Calculated properties

Be$_{3}$P$_{2}$ (space group #137)
functional: DFT-r2SCAN
unit-cell volume (Z = 8): 528.4 Å³

Ti$_{2}$Nb$_{2}$C$_{3}$N (space group #139)
functional: DFT-PBEsol
unit cell volume (Z = 2): 165.5 Å³
volume per atom: 10.34 Å³